DFT-r2SCAN gives tetragonal PdZn2O4 (No. 91) (at T = 600 K) a κL,a of 8.0 W/m·K, a phonon thermal conductivity along b of 8.0 W/m·K and a lattice part of the thermal conductivity along c of 9.2 W/m·K.
r2SCAN+rVV10 gives monoclinic BiZnSr2N (No. 11) (at T = 600 K) a lattice component of thermal conductivity (κl) of 1.1 W/m·K, a kL (no isotope scattering) of 1.1 W/m·K, a phonon thermal conductivity for a grain size of 100 nm of 0.87 W/m·K, a phononic thermal diffusivity of 0.69 mm²/s, a CV per unit volume of 1.59 MJ/(m³ K) and an anharmonic phonon line width in % of frequency (heat-capacity-weighted average) of 6.1.
r2SCAN+rVV10 gives Ba3SrCa2Te6 (C2/m) (at 300 K) a lattice component of thermal conductivity (κl) of 4.3 W/m·K, a kL (no isotope scattering) of 4.4 W/m·K, a phonon thermal conductivity for a grain size of 100 nm of 2.8 W/m·K, a phononic thermal diffusivity of 4.1 mm²/s, a CV per unit volume of 1.06 MJ/(m³ K) and an anharmonic phonon line width in % of frequency (heat-capacity-weighted average) of 1.3.
r2SCAN+rVV10 predicts that Ca5Bi3F (I4/mcm) (at 600 K) has a κL,a of 0.57 W/m·K, a phonon thermal conductivity along b of 0.57 W/m·K and a lattice part of the thermal conductivity along c of 0.62 W/m·K.
DFT-r2SCAN gives monoclinic TaGaO4 (No. 12) (at T = 300 K) a κL,a of 6.2 W/m·K, a phonon thermal conductivity along b of 8.4 W/m·K and a lattice part of the thermal conductivity along c of 7.1 W/m·K.
DFT-r2SCAN predicts that CsV3O6(SeO3)2 (P63) (at 600 K) has a lattice component of thermal conductivity (κl) of 1.3 W/m·K, a kL (no isotope scattering) of 1.3 W/m·K, a phonon thermal conductivity for a grain size of 100 nm of 1.2 W/m·K, a phononic thermal diffusivity of 0.48 mm²/s, a CV per unit volume of 2.63 MJ/(m³ K) and an anharmonic phonon line width in % of frequency (heat-capacity-weighted average) of 4.2.
DFT-r2SCAN gives orthorhombic RuSi2 (No. 64) (at T = 300 K) a lattice component of thermal conductivity (κl) of 20 W/m·K, a kL (no isotope scattering) of 21 W/m·K, a phonon thermal conductivity for a grain size of 100 nm of 11 W/m·K, a phononic thermal diffusivity of 8.0 mm²/s, a CV per unit volume of 2.48 MJ/(m³ K) and an anharmonic phonon line width in % of frequency (heat-capacity-weighted average) of 0.38.
DFT-r2SCAN gives chalcopyrite CdSiAs2 (at T = 300 K) a κL,a of 8.0 W/m·K, a phonon thermal conductivity along b of 8.0 W/m·K and a lattice part of the thermal conductivity along c of 7.1 W/m·K.
r2SCAN+rVV10 gives Ba2SrCaSb2O (Immm) (at 300 K) a lattice component of thermal conductivity (κl) of 2.4 W/m·K, a kL (no isotope scattering) of 2.4 W/m·K, a phonon thermal conductivity for a grain size of 100 nm of 1.7 W/m·K, a phononic thermal diffusivity of 1.9 mm²/s, a CV per unit volume of 1.27 MJ/(m³ K) and an anharmonic phonon line width in % of frequency (heat-capacity-weighted average) of 3.9.
r2SCAN+rVV10 predicts that wurtzite InP (at T = 300 K) has a κL,a of 58 W/m·K, a phonon thermal conductivity along b of 58 W/m·K and a lattice part of the thermal conductivity along c of 58 W/m·K. In experiments on InP (cubic, F-43m), the thermal conductivity is 70 W/(m K). In experiments on InP (zincblende, F-43m), the thermal conductivity is 68 W/(m K) (298 K).
DFT-r2SCAN predicts that monoclinic CoCaBaN2 (No. 12) (at T = 300 K) has a κL,a of 6.0 W/m·K, a phonon thermal conductivity along b of 5.0 W/m·K and a lattice part of the thermal conductivity along c of 4.4 W/m·K.
DFT-r2SCAN predicts that orthorhombic AlInSr2O5 (No. 36) (at T = 600 K) has a lattice component of thermal conductivity (κl) of 2.5 W/m·K, a kL (no isotope scattering) of 2.5 W/m·K, a phonon thermal conductivity for a grain size of 100 nm of 2.2 W/m·K, a phononic thermal diffusivity of 0.90 mm²/s, a CV per unit volume of 2.82 MJ/(m³ K) and an anharmonic phonon line width in % of frequency (heat-capacity-weighted average) of 4.9.